formula & space group & case & functional & remark & result \\
\hline
VPd$_2$Pt & #139 & - & DFT (r2SCAN) & - & magnitude of the V spin magnetic moment with spin-orbit coupling 1.47 Bohr magnetons \\
Y$_6$Ag$_5$Au & #65 & - & DFT (r2SCAN) & - & real dielectric function ε$_1$(633 nm) -3.8; ε$_2$ at 633 nm 6.1 \\
Hf$_4$NiP & #124 & - & DFT (r2SCAN) & - & interband part of Im ε(ω) at a photon energy of 3 eV 13; interband part of Im ε(ω) at a photon energy of 5 eV 9.2 \\
Na$_2$Re$_3$S$_6$ & #15 & - & DFT (r2SCAN) & - & elastic constant C$_{46}$ -0.2 GPa \\
TaIrSn & #216 & - & DFT (r2SCAN) & - & first-neighbor distance r(Ir–Sn) 2.68 Å; first-neighbor distance r(Ta–Ir) 2.68 Å \\
Ni$_2$CuAl$_3$ & #11 & neutral $\mathrm{V_{Cu}}$ center, supercell size: 24 atoms, reference: pure elements & hybrid DFT (HSE06) & doubtful: it includes the strain energy of another functional's geometry & formation energy E$_f$ 0.3 eV \\
Sr4Fe3MoO12 & Im-3m & - & r2SCAN+U & - & splitting between the top valence band and the next same-spin band 0.00 eV \\
Sm2Fe4Co13 & R3m & - & DFT (r2SCAN) & - & E$_{form}$ -0.1 eV/atom \\
Ti$_4$N & #65 & (1 3 0) surface plane & DFT (r2SCAN) & - & surface energy γ 2.1 J/m² \\
Nb$_2$GaC (0001) (P6$_3$/mmc) grown on Zr$_5$Ge$_3$ (0001) (P6$_3$/mcm) & - & - & r2SCAN+rVV10 & - & interface separation energy 4.15 J/m²; shortest interfacial contact distance 2.71 Å; interfacial contact potential 0.813 eV \\
Cu$_{15}$CdZnB$_{15}$S$_{32}$ & #1 & - & B3LYP & - & magnetic moment per atom 0.0 μ_B/atom \\
BaScIn & #129 & - & DFT (r2SCAN) & - & E$_{form}$ -0.4 eV/atom \\